DFT results

Task: estimate the HSE06+D3 result for HfPtSSe3 (P3m1) (ε_biax = +1.5% in the (0001) plane).
Answer: calculated electronic band gap 0.9 eV

Q: What does GW (G0W0 from PBEsol) give for C7H3F2N (P21/m) (at a pressure of 6 GPa)?
A: The calculated electronic band gap is 5.2 eV.

Task: estimate the BEEF-vdW result for potassium triborate (KB3O5) (P21/c).
Answer: calculated electronic band gap 5.2 eV

Task: estimate the HSE06 hybrid DFT result for Li4Ti3S8 (R-3m).
Answer: calculated electronic band gap 1.0 eV

Q: What does r2SCAN meta-GGA give for RuIn3 (P42/mnm) (+2.4% biaxial strain parallel to (110), zero out-of-plane strain)?
A: The calculated electronic band gap is 0.4 eV.

Q: What does HSE06 hybrid DFT give for 1T-VSeS?
A: The calculated electronic band gap is 0.1 eV.

Q: What does HSE06 hybrid DFT give for Cs2NaMn(CN)6 (P21/c)?
A: The calculated electronic band gap is 2.6 eV.

Task: estimate the HSE06 hybrid DFT result for BaMg2O3 (P-3m1).
Answer: calculated electronic band gap 2.8 eV

Q: What does r2SCAN+rVV10 give for LaAuBi2 (I4/mmm)?
A: The calculated electronic band gap is 0.0 eV.

Q: What does HSE06 hybrid DFT give for Lu2Mo4O15 (P21/c)?
A: The calculated electronic band gap is 4.8 eV.

Q: What does MS0 give for SiGeO4 (I-4) (1 + 1 superlattice)?
A: The calculated electronic band gap is 5.4 eV.

Q: What does r2SCAN+U give for iron phosphate (FePO4) (Pc)?
A: The calculated electronic band gap is 3.2 eV.